Compound  Symmetry  System  Functional  Result
orthorhombic Mn₂FeO₅  Cmcm  -  r2SCAN+U  Mn–O nearest-neighbor distance 1.86 Å; Fe–O nearest-neighbor distance 1.91 Å
tetragonal BaCa₂BiAs  P4mm  n-type conduction  r2SCAN + SOC  Seebeck coefficient at 600 K and a carrier concentration of 1e+18 cm⁻³ -493 μV/K; Seebeck coefficient at 600 K and a carrier concentration of 1e+19 cm⁻³ -306 μV/K; Seebeck coefficient at 600 K and a carrier concentration of 1e+20 cm⁻³ -162 μV/K; Seebeck coefficient at 600 K and a carrier concentration of 1e+21 cm⁻³ -82 μV/K
Gd2Si2O7  C2/m  -  HSE06  theoretical energy gap 6.39 eV
monoclinic Ag₃P₁₁  Cm  -  HSE06  theoretical min. direct gap 1.86 eV; theoretical E_g (with SOC) 1.44 eV